First-principles data

formula  space group  functional  DMFT spectral gap in the paramagnetic state [eV]  largest instantaneous local magnetic moment along one axis from DMFT [μ_B]  max. long-lived local moment mz (DMFT, PM phase) [μ_B]
HfMnAl  Amm2  PBEsol+DMFT at 600 K with a fixed double counting, paramagnetic  0.0  2.80  2.2